First-principles data

| compound | space group | theory | electron effective mass m* [m_0] |
|---|---|---|---|
| KInTi2O6 | C2/c | r²SCAN | 4.00 |